compound  space group  theory  absolute energy difference between the majority- and minority-spin VBMs [eV]  absolute energy difference between the majority- and minority-spin CBMs [eV]  quasiparticle residue at the top of the valence band  Z_CBM
quadruple perovskite CaCu3Mn4O12  Im-3  GW (G0W0@HSE06)  0.60  0.87  0.74  0.73